- AgScSnS4 (space group Imma), mobile electrons: r2SCAN+SOC (remark: The undoped crystal's own electrons and holes change the coefficient by 10 μV/K or more up to 10¹⁸ per cm³ at 600 K and up to 10¹⁹ at 900 K, and the second set's often at heavier doping and lower temperature too. Those values hang on the gap, and on giving electrons and holes the same relaxation time. r2SCAN usually makes a gap too narrow. HSE06 gives these bands a gap of 0.92 eV) maximum PF/τ at 300 K 3.7 ×10¹⁰ W/(m K² s), maximum PF/τ at 600 K 14 ×10¹⁰ W/(m K² s), maximum PF/τ at 900 K 28 ×10¹⁰ W/(m K² s)
- CsH2PO2 (caesium hypophosphite) (space group Pnma), valence-band holes: r2SCAN+SOC (remark: The holes are so heavy that they may hop rather than move in bands, which the calculation assumes) maximum PF/τ at 300 K 10 ×10¹⁰ W/(m K² s)
- TbCu4In (space group F-43m), valence-band holes: r2SCAN+SOC (remark: The undoped crystal's own electrons and holes change the coefficient by 10 μV/K or more up to 10²⁰ per cm³ at 300 K, up to 10²¹ at 600 K and up to 10²¹ at 900 K, and the second set's often at heavier doping and lower temperature too. Those values hang on the overlap, and on giving electrons and holes the same relaxation time. r2SCAN can close a real gap. In the DFT code and without spin-orbit coupling, HSE06 gives these bands no gap) maximum PF/τ at 300 K 20 ×10¹⁰ W/(m K² s), maximum PF/τ at 600 K 77 ×10¹⁰ W/(m K² s), maximum PF/τ at 900 K 110 ×10¹⁰ W/(m K² s)
- BaSe3 (space group P-421m), electrons: HSE06+SOC peak thermoelectric power factor per relaxation time at 300 K for a thermopower magnitude of 100 μV/K or more 5.5 ×10¹⁰ W/(m K² s), peak thermoelectric power factor per relaxation time at 600 K for a thermopower magnitude of 100 μV/K or more 28 ×10¹⁰ W/(m K² s)